* LaSc4Si4 (P212121): r2SCAN principal component of the electric field gradient at the lanthanum site 8.67 ×10²¹ V/m², quadrupole asymmetry parameter for lanthanum 0.11, magnitude of the La quadrupole coupling constant 43.2 MHz, highest La NQR frequency 9.24 MHz
* monoclinic Sc$_4$Sb$_2$AsS (No. 10): r2SCAN principal component of the electric field gradient at the arsenic site 0.91 ×10²¹ V/m², quadrupole asymmetry parameter for arsenic 0.86, magnitude of the As quadrupole coupling constant 6.82 MHz, highest As NQR frequency 3.81 MHz, principal component of the electric field gradient at the sulfur site -1.13 ×10²¹ V/m², quadrupole asymmetry parameter for sulfur 0.91